First-principles data

Sr3Pd4P4 (space group Pmmm); DFT-r2SCAN; 400–700 nm absorption cross section per volume of a sphere in water in the small-particle limit 19 μm²/μm³; 700–1350 nm absorption cross section per volume of a sphere in water in the small-particle limit 10 μm²/μm³
Ba2Co(OH)6 (space group P21/c); r2SCAN+U; elastic stiffness C44 28.9 GPa; elastic stiffness C55 33.0 GPa; elastic stiffness C66 24.9 GPa; elastic stiffness C15 -3.2 GPa; elastic stiffness C25 -5.4 GPa; elastic stiffness C35 4.0 GPa
CdI2-type titanium dichloride; r2SCAN+U+rVV10; electron DOS mass m_de 5.8 m₀; N_C (300 K) 3.5e+20 per cm³; energy offset of the next same-spin conduction band 0.63 eV; effective mass of a hole (m*_h) 8.4 m₀; effective hole mass for density of states calculations 12 m₀; VB effective density of states at 300 K 1.1e+21 per cm³
ScAlN2 (space group P4/nmm); DFT-HSE06 (remark: doubtful: it includes the strain energy of another functional's geometry); formation enthalpy -1.65 eV per atom
HfZrMoPt (space group F-43m); DFT-r2SCAN; volume per atom 18.0 A^3/atom
LiBaBi (space group P63/mmc); DFT-PBEsol; volume per atom 32.1 A^3/atom
Al3N2P (space group Imm2), ε_biax = +1.6% in the (001) plane; DFT-PBEsol; lowest zone-center optical phonon frequency (negative if imaginary) 185.1 1/cm
CsTmS2 (space group R-3m), Mg(Tm) center, growth conditions giving the lowest defect formation energy; r2SCAN+rVV10 with HSE06 band edges; defect formation energy with E_F halfway between the VBM and CBM 0.52 eV
Ga2AsSb (space group Cm), uniaxial strain ε = -3% along [100]; PET-OMat-S (machine-learned potential); lowest zone-center optical phonon frequency (negative if imaginary) 41.80 1/cm
Rb2AuBi (space group Cmcm); DFT-HSE06; computed energy band gap 1.49 eV
ScInTe2 (space group Cm); DFT-r2SCAN; computed energy band gap 0.00 eV
P42/mnm MoO2(100) on P6/mmm BaAg5(11-21); r2SCAN+rVV10; ideal work of separation (W_sep) 1.15 J/m²; minimum interfacial distance 2.37 Å; ΔΦ (MoO2 relative to BaAg5) 2.97 eV
InZr4Se8 (space group R-3m); r2SCAN+rVV10; optical reflectivity R at 450 nm 32 %; optical reflectivity R at 550 nm 44 %; optical reflectivity R at 633 nm 35 %; optical reflectivity R at 650 nm 35 %
Ni5SnAs2 (space group Immm); DFT-r2SCAN; elastic stiffness C44 66.1 GPa; elastic stiffness C55 47.2 GPa; elastic stiffness C66 69.0 GPa
NaNi28Zn22Ga5 (space group C2/m); DFT-r2SCAN; volume per atom 11.7 A^3/atom
Cu2ZnGeTe2S2 (space group C2), holes; r2SCAN + spin-orbit coupling (remark: The undoped crystal's own electrons and holes change the coefficient by 10 μV/K or more up to 10¹⁹ per cm³ at 600 K and up to 10²⁰ at 900 K, and the second set's often at heavier doping and lower temperature too. Those values, of which some even have their sign reversed, hang on the gap, and on giving electrons and holes the same relaxation time. r2SCAN usually makes a gap too narrow. HSE06 gives these bands a gap of 0.93 eV); Seebeck coefficient α for a doping density of 1e+18/cm³ at 300 K 507 μV/K; Seebeck coefficient α for a doping density of 1e+19/cm³ at 300 K 316 μV/K; Seebeck coefficient α for a doping density of 1e+20/cm³ at 300 K 152 μV/K; Seebeck coefficient α for a doping density of 1e+21/cm³ at 300 K 66 μV/K